Computed values

ordered Na₀.₅Li₀.₅Te [P6₃/mmc, No. 194]
functional: r²SCAN
conventional cell volume: 229.7 Å³
number of atoms in the cell: 8

ZrHfY₂Sb₂ [Immm, No. 71]
functional: HSE12s
cell volume: 301.7 Å³
number of formula units Z: 2

Tl2LaSbS4 [C2]
functional: r2SCAN+rVV10
conventional cell volume: 440.2 Å³
number of formula units Z: 2
volume per atom: 27.51 Å³

Ga₄AsN₃ [Cm, No. 8]
functional: r²SCAN
cell volume V (16 atoms): 222.7 Å³
volume per atom: 13.92 Å³

ZrYGe₂ [Cmcm, No. 63]
functional: r2SCAN+rVV10
volume of the conventional unit cell: 328.8 Å³
number of atoms in the cell: 16

ordered CdTe₀.₈S₀.₂ [R3m, No. 160]
functional: r²SCAN
unit cell volume (hexagonal axes): 993.9 Å³
number of atoms in the cell: 30

NbMo3C4 [Fmm2]
functional: r²SCAN
volume of the unit cell: 340.5 Å³
number of formula units Z: 4
volume per atom: 10.64 Å³

AlTlNbAs₂ [P-4m2, No. 115]
functional: PET-OMat-S (machine-learned potential)
unit cell volume (Z = 1): 128.0 Å³

InBP₂ [R3m, No. 160]
functional: r²SCAN
volume of the conventional unit cell (hexagonal axes): 219.2 Å³
number of atoms in the cell: 12

SnCl₂·H₂O [P2₁2₁2₁, No. 19]
functional: r2SCAN+rVV10
unit cell volume (Z = 4): 420.2 Å³

Pb2CGe [R3m]
functional: RPBE+D3
unit cell volume (hexagonal axes, Z = 3): 319.3 Å³

GaFeSb₂ [I-42d, No. 122]
functional: r²SCAN
cell volume V: 448.0 Å³
number of formula units Z: 4
volume per atom: 28.00 Å³

Pt₃CuO₆ [Cmmm, No. 65]
functional: r²SCAN
volume of the unit cell (Z = 2): 223.6 Å³

CuYSe₂ [P2/m, No. 10]
functional: PET-OMat-S (machine-learned potential)
unit cell volume: 186.4 Å³
number of atoms in the cell: 8
volume per atom: 23.30 Å³

V₄Mn₃Fe₂O₁₈ [P-1, No. 2]
functional: PBE+U
unit cell volume (Z = 1): 308.6 Å³

CuNb [P6₃/mmc, No. 194]
functional: PW91
unit cell volume: 66.61 Å³
number of atoms in the cell: 4
volume per atom: 16.65 Å³